| Compound | Space group | Theory | Result |
|---|---|---|---|
| ordered Sn₂Ge₀.₅Si₀.₅O₄ | P3m1 | GGA-PBE | unit-cell volume 235.3 Å³; number of atoms in the cell 14 |
| C₁₀H₁₄Br₂Ru | P1̄ | r²SCAN+rVV10 | cell volume (Z = 2) 552.4 Å³ |
| In₃ZnAsS₄ | P1 | GGA-PBEsol | unit cell volume 224.8 Å³; number of atoms in the cell 9; volume per atom 24.98 Å³ |
| As₇PS₁₂ | Pm | r²SCAN+D3(BJ) | cell volume 432.5 Å³; number of formula units Z 1 |
| MoSSe | Cm | PET-OMAD-S+D3(BJ) (machine-learned potential) | unit cell volume (18 atoms) 313.8 Å³ |
| RhCr | Cmmm | GGA-PBEsol | cell volume V (Z = 4) 99.71 Å³ |
| BiCa₂K₂P | P4mm | r²SCAN+rVV10 | volume of the conventional unit cell 211.6 Å³; number of atoms in the cell 6; volume per atom 35.27 Å³ |
| Cs2AgIrCl6 | Fm-3m | r²SCAN+rVV10 | unit cell volume 1036 Å³; number of formula units Z 4 |
| thallium bismuth ditelluride | R3̄m | SevenNet-l3i5 (machine-learned potential) | unit cell volume (hexagonal axes) 435.8 Å³; number of atoms in the cell 12 |
| Pt₃Ca₄ | R3̄m | r²SCAN | cell volume (hexagonal axes) 499.2 Å³; number of atoms in the cell 21; volume per atom 23.77 Å³ |
| WAl3 | I4/mmm | GGA-PBEsol | volume of the unit cell (8 atoms) 119.0 Å³ |
| In3GaAsSb3 | Pm | PET-MAD-S 1.6 (machine-learned potential) | volume of the unit cell (8 atoms) 253.2 Å³ |